Calculated properties

formula & space group & functional & result \\
\hline
ZrGeSi4N8 & R3m & PBE & unit cell volume (hexagonal axes, 42 atoms) 408.2 Å³ \\
rhombohedral Sn₂C₃ & R3̄m & rVV10 & unit cell volume (hexagonal axes) 448.7 Å³; number of atoms in the cell 30 \\
monoclinic Li₃P₁₁ & Cm & r²SCAN+rVV10 & unit cell volume (28 atoms) 570.1 Å³ \\
orthorhombic Be₄CdSSe₄ & Imm2 & PBE & conventional cell volume (20 atoms) 376.1 Å³ \\